Simulation summary

Ba2Cu12Zn5 [R-3m, No. 166] was studied in r²SCAN, where its Ba 5d PDOS at EF (states/eV/Ba atom) equals 1.18, its Cu 3d PDOS at EF (states/eV/Cu atom) equals 0.12 and its Zn 3d PDOS at EF (states/eV/Zn atom) equals 0.013.
Within r²SCAN, ZrCu4Zn5 [P4/mmm, No. 123] is found to have a plasma energy ħω_p of 6.80 eV, a root mean square (RMS) electron velocity on the Fermi surface of 8.03 ×10⁵ m/s, a ρ0 × λ of 8.91 ×10⁻¹⁶ Ω m², a lowest plasma frequency ωp of 5.87 eV, a maximum Drude plasma frequency of 7.22 eV and a product of resistivity and electron mean free path along the most favourable axis of 7.87 ×10⁻¹⁶ Ω m².
Within r2SCAN+rVV10, vacancy-ordered double perovskite Rb2TiBr6 is found to have a C11 of 25.2 GPa, a C12 of 13.8 GPa and a C44 of 12.6 GPa.
TbAgSe2 [I41md, No. 109] was studied in r2SCAN + SOC (remark: The undoped crystal's own electrons and holes change the coefficient by 10 μV/K or more up to 10¹⁸ per cm³ at 900 K, and the second set's often at heavier doping and lower temperature too. Those values hang on the gap, and on giving electrons and holes the same relaxation time. r2SCAN usually makes a gap too narrow. In the DFT code and without spin-orbit coupling, HSE06 gives these bands a gap of 1.43 eV), where its thermopower S (undoped, T = 600 K) equals -233 μV/K and its thermopower S (undoped, T = 900 K) equals -69 μV/K.
Y2CoPdO6 [P21/c, No. 14] (300 K) was studied in r2SCAN+U, where its lattice thermal conductivity along the a axis equals 5.1 W/m·K, its b-axis lattice thermal conductivity equals 6.2 W/m·K and its κL,c equals 4.9 W/m·K.
Within HSE06 + SOC, electron carriers in BaCaSi [P4/nmm, No. 129] is found to have a Seebeck coefficient at 600 K and a carrier concentration of 1e+18 cm⁻³ of -356 μV/K, a Seebeck coefficient at 600 K and a carrier concentration of 1e+19 cm⁻³ of -236 μV/K and a Seebeck coefficient at 600 K and a carrier concentration of 1e+20 cm⁻³ of -93 μV/K.
Within r²SCAN, Ta2TeS2 [P21/m, No. 11] is found to have a shear modulus of elasticity of 41 GPa and a modulus of elasticity in tension of 105 GPa.
Within N12, a neutral Pt monovacancy (site 1 of 3) in Ca2Pt4Zn3Ga [P-4m2, No. 115] (30 atoms per supercell, pure elements as reference) (remark: doubtful: it includes the strain energy of another functional's geometry) is found to have a ΔEf of 1.59 eV.
rock-salt CsF [Fm-3m, No. 225] (with r2SCAN cell and atomic positions) was studied in r2SCANh, where its calculated direct gap Eg^dir equals 7.16 eV.
Within r2SCAN+U, Co2MnO4 [P4122, No. 91] is found to have a bulk modulus of 182 GPa.
Ca2LaNbO6 [R3, No. 146] was studied in r²SCAN, where its minimum optical phonon frequency ω_min at the Γ point (imaginary modes negative) equals 131.9 cm^-1, its relative permittivity εr (electronic contribution, averaged over directions) equals 4.149, its mean long-wavelength refractive index equals 2.037 and its linear birefringence (e-ray index minus o-ray index) equals -0.050.
Within r2SCAN with HSE06's shift, melt-quenched amorphous (GeO2)0.51(TiO2)0.49 (remark: a learned potential made the glass) is found to have a calculated optical band gap Eg from the Tauc plot of 4.513 eV and a refractive index at a wavelength of 633 nm of 1.944.
P on Si's site next to a vacancy of Si in ZrSiO4 [I41/amd] was studied in HSE06 (remark: the host may rearrange around P_Si–v_Si(+2); P_Si–v_Si can rearrange into a lower defect; a lower state of P_Si–v_Si(+2) may be missing), where its spin magnetic moment in the +2 charge state equals 3 μ_B.
Li3Mg2NpO6 [C2/m, No. 12] was studied in r²SCAN, where its magnetic moment at the Np site equals 1.77 μ_B.
Within HSE06, BaLaCuS2Te [Cmcm, No. 63] is found to have a formation energy from the elements of -1.79 eV/atom.
Ba3U2O7 [C2, No. 5] was studied in HSE06, where its calculated VBM–CBM gap equals 1.65 eV.